crystal & space group & case & experiment & functional & result \\
\hline
CuAu-ordered Ga2PAs & P-4m2 & +1.5% biaxial strain in the (001) plane & - & r²SCAN & cell volume per atom 22.0 A^3/atom \\
B2 BePd & Pm-3m & - & - & PET-OMAD-S (machine-learned potential) & Hill shear modulus 66.62 GPa; E$_{Hill}$ 177.3 GPa; elastic tensor component C$_{11}$ 238.9 GPa; elastic tensor component C$_{12}$ 142.2 GPa; elastic tensor component C$_{44}$ 82.56 GPa; Poisson's ratio (Hill) 0.331 \\
diamond cubic silicon & Fd$\bar{3}$m, #227 & (001) slab, 13.7-Å-thick slab passivated with hydrogen & - & HSE06@PBE & VBM depth below vacuum 5.26 eV \\
anti-CdI2-type dititanium oxide & - & (11$\bar{2}$0) slab, slab thickness = 4.4 Å & - & GGA-PBEsol & surface energy per unit area 2.31 J/m^2 \\
Cs2IrCl6 & I4/mmm & - & - & a test of r²SCAN+rVV10's magnetic order (no splitting calculated) & average altermagnetic spin splitting (HSE06) 0.000 eV \\
AcAlN$_{2}$ & P4/nmm, #129 & - & - & r²SCAN+rVV10 & cell volume per atom 14.1 A^3/atom \\
LaNbS$_{4}$ & C2/c, #15 & - & - & GGA-PBEsol & lowest optical phonon frequency at Γ (imaginary shown as negative) 65.93 1/cm \\
AgBiS2 & Fd-3m & - & AgBiS2 (phase not stated): formation enthalpy -118.6 kJ/mol (298 K, EMF) & r²SCAN+D4 & E$_{f}$ -0.33 eV per atom \\